Simulation summary

* Rb2HgSe (Fm-3m, No. 225): r2SCAN+rVV10 formation energy -0.92 eV/atom
* Na3CeSc2S6 (C2/m): r²SCAN formation energy -2.02 eV/atom